Calculations on a Te atom occupying a Bi lattice site in BiCa2F (P21/c, #14) (at the chemical potential limit most favorable to the defect) with r2SCAN+rVV10 with HSE06 band edges (remark: further charges may be stable) yield a formation energy ΔEf with the Fermi level at the center of the bandgap of 0.23 eV.
Calculations on the O vacancy in Mg6GeO8 (Fm-3m, #225) (at (0.23, 0, 0), Wyckoff 24e, for the growth condition that minimizes the defect's E_f) with r2SCAN with HSE06 band edges (remark: further charges may be stable) yield a formation energy ΔEf with the Fermi level at the center of the bandgap of 2.64 eV.
Calculations on a H interstitial in BiAgCa (P63mc, #186) (at the chemical potential limit most favorable to the defect) with r2SCAN+rVV10 with HSE06 band edges yield a formation energy ΔEf with the Fermi level at the center of the bandgap of 1.33 eV.
Calculations on Mg vacancy in Mg2Cd2TeSe3 (C2) (in the growth that favours it most) with r2SCAN+rVV10 with HSE06 band edges (remark: further charges may be stable) yield a formation energy ΔEf with the Fermi level at the center of the bandgap of 1.70 eV.
Calculations on a N atom occupying a P lattice site in skutterudite iridium triphosphide (at the chemical potential limit most favorable to the defect) with r2SCAN with HSE06 band edges yield a formation energy ΔEf with the Fermi level at the center of the bandgap of 2.77 eV.
With r2SCAN+rVV10 with HSE06 band edges, we obtain for a Pb atom occupying a Bi lattice site in GaBi3S6 (Cmc21, #36) (8b site (0.19, 0.4, 0.07), under growth conditions most favorable to the defect) a formation energy ΔEf with the Fermi level at the center of the bandgap of 0.44 eV.
With r2SCAN+rVV10 with HSE06 band edges, we obtain for the Ag vacancy in NbAg3Se2S2 (Cmm2, #35) (4c site at fractional coordinates (0.25, 0.25, 0.5), growth optimized for forming this defect) (remark: further charges may be stable) a formation energy ΔEf with the Fermi level at the center of the bandgap of 0.21 eV.
Calculations on the Ge vacancy in GeAsSe (C2/m, #12) (at the chemical potential limit most favorable to the defect) with r2SCAN+rVV10 with HSE06 band edges yield a formation energy ΔEf with the Fermi level at the center of the bandgap of 1.73 eV.
With r2SCAN with HSE06 band edges, we obtain for La on Sr's site in Sr6YAl(BO3)6 (R-3) (in the growth that favours it most) (remark: further charges may be stable) a formation energy ΔEf with the Fermi level at the center of the bandgap of -0.43 eV.
With r2SCAN+rVV10 with HSE06 band edges, we obtain for a S interstitial in ordered CdTe0.75S0.25 (Pmm2, #25) (at the chemical potential limit most favorable to the defect) a formation energy ΔEf with the Fermi level at the center of the bandgap of 1.42 eV.
Calculations on a Ti atom occupying a Ta lattice site in argyrodite-type TaAg7S6 (Pc, #7) (at the chemical potential limit most favorable to the defect) with r2SCAN with HSE06 band edges yield a formation energy ΔEf with the Fermi level at the center of the bandgap of 0.02 eV.
With r2SCAN with HSE06 band edges, we obtain for a Tm atom occupying a Sr lattice site in Sr(OH)2 (strontium hydroxide) (Pnma, #62) (at the chemical potential limit most favorable to the defect) (remark: further charges may be stable) a formation energy ΔEf with the Fermi level at the center of the bandgap of 0.38 eV.
With r2SCAN with HSE06 band edges, we obtain for a P atom occupying a Si lattice site in HgAg2SiS4 (Pmn21, #31) (at the chemical potential limit most favorable to the defect) a formation energy ΔEf with the Fermi level at the center of the bandgap of 0.26 eV.
Calculations on a N atom occupying an O lattice site in Zr3Ba4O10 (I4/mmm, #139) (4c site at fractional coordinates (0, 0.5, 0), growth optimized for forming this defect) with r2SCAN with HSE06 band edges (remark: further charges may be stable) yield a formation energy ΔEf with the Fermi level at the center of the bandgap of 1.51 eV.
Calculations on the Hg vacancy in Zn2HgSe3 (Cc, #9) (at the chemical potential limit most favorable to the defect) with r2SCAN+rVV10 with HSE06 band edges yield a formation energy ΔEf with the Fermi level at the center of the bandgap of 1.32 eV.
Calculations on a Li atom occupying a Cd lattice site in spinel Sc2CdSe4 (at the chemical potential limit most favorable to the defect) with r2SCAN+rVV10 with HSE06 band edges yield a formation energy ΔEf with the Fermi level at the center of the bandgap of 0.27 eV.
Calculations on the Al vacancy in AlTbSr2Se5 (Cmc21, #36) (at the chemical potential limit most favorable to the defect) with r2SCAN+rVV10 with HSE06 band edges (remark: further charges may be stable) yield a formation energy ΔEf with the Fermi level at the center of the bandgap of 1.26 eV.
Calculations on antisite Bi on the In sublattice in In5Bi3S12 (C2/m, #12) (Wyckoff 2a (0, 0, 0), at the chemical potential limit that most favors the defect) with r2SCAN with HSE06 band edges yield a formation energy ΔEf with the Fermi level at the center of the bandgap of 0.33 eV.
With r2SCAN with HSE06 band edges, we obtain for the Ge vacancy in Sn2Ag3Ge3P6 (I-43m, #217) (at the chemical potential limit most favorable to the defect) (remark: further charges may be stable) a formation energy ΔEf with the Fermi level at the center of the bandgap of 1.06 eV.
Calculations on the H vacancy in Ca2Mg(PO4)2·2H2O (P-1, #2) (Wyckoff 2i, x = 0.08, y = 0.17, z = 0.68, growth conditions giving the defect its lowest formation energy) with r2SCAN with HSE06 band edges yield a formation energy ΔEf with the Fermi level at the center of the bandgap of 0.04 eV.
With r2SCAN with HSE06 band edges, we obtain for a Li atom occupying a Ca lattice site in ZnCaSrP2 (Cmc21, #36) (at the chemical potential limit most favorable to the defect) a formation energy ΔEf with the Fermi level at the center of the bandgap of 0.81 eV.
With r2SCAN with HSE06 band edges, we obtain for a P atom occupying a N lattice site in Cs2Pd(N3)4 (cesium tetraazidopalladate(II)) (P21/c, #14) (4e (0.16, 0.68, 0.63), μi from equilibrium with the host's decomposition phases) (remark: further charges may be stable) a formation energy ΔEf with the Fermi level at the center of the bandgap of 2.26 eV.
Calculations on N on Te's site in OsTe2 (Pnnm) (in the growth that favours it most) with r2SCAN with HSE06 band edges (remark: further charges may be stable) yield a formation energy ΔEf with the Fermi level at the center of the bandgap of 4.84 eV.
Calculations on an In atom occupying a Sn lattice site in Sn2O(CN2) (tin(II) oxide carbodiimide) (Pccn, #56) (chemical potential limit: equilibrium with host decomposition phases) with r2SCAN with HSE06 band edges (remark: further charges may be stable) yield a formation energy ΔEf with the Fermi level at the center of the bandgap of 0.40 eV.
With r2SCAN with HSE06 band edges, we obtain for Cu vacancy in CuNbS3 (Pnma) (in the growth that favours it most) (remark: further charges may be stable) a formation energy ΔEf with the Fermi level at the center of the bandgap of 0.92 eV.
With r2SCAN with HSE06 band edges, we obtain for Bi vacancy in Ag25Bi3O18 (P-3) (site 1b at 0 0 0.5, in equilibrium with the phases into which the crystal would decompose) (remark: further charges may be stable) a formation energy ΔEf with the Fermi level at the center of the bandgap of 2.72 eV.
With r2SCAN with HSE06 band edges, we obtain for a Cl atom occupying an O lattice site in monoclinic silver(I) carbonate (2e (0.97, 0.25, 0.96), μi from equilibrium with the host's decomposition phases) (remark: further charges may be stable) a formation energy ΔEf with the Fermi level at the center of the bandgap of 2.50 eV.
With r2SCAN with HSE06 band edges, we obtain for a Li atom occupying a Zn lattice site in ordered ZnSe0.25S0.75 (R3m, #160) (Wyckoff 3a (0, 0, 0.75), at the chemical potential limit that most favors the defect) a formation energy ΔEf with the Fermi level at the center of the bandgap of -0.24 eV.
With r2SCAN with HSE06 band edges, we obtain for the O vacancy in Sm(IO3)3 (samarium iodate) (P21/c, #14) (4e (0.23, 0.21, 0.83), μi from equilibrium with the host's decomposition phases) (remark: further charges may be stable) a formation energy ΔEf with the Fermi level at the center of the bandgap of 1.68 eV.
Calculations on a Sb atom occupying a Se lattice site in HfSe3 (hafnium triselenide) (P21/m, #11) (at (0.61, 0.25, 0.83), Wyckoff 2e, for the growth condition that minimizes the defect's E_f) with r2SCAN+rVV10 with HSE06 band edges yield a formation energy ΔEf with the Fermi level at the center of the bandgap of 2.15 eV.
Calculations on a Mg atom occupying a Ga lattice site in Ga2Sr3P4 (C2/c, #15) (at the chemical potential limit most favorable to the defect) with r2SCAN with HSE06 band edges yield a formation energy ΔEf with the Fermi level at the center of the bandgap of 0.12 eV.
With r2SCAN with HSE06 band edges, we obtain for the Se vacancy in Mo2RuSe4 (P-1, #2) (Wyckoff 2i, x = 0.28, y = 0.79, z = 0.78, growth conditions giving the defect its lowest formation energy) a formation energy ΔEf with the Fermi level at the center of the bandgap of 1.69 eV.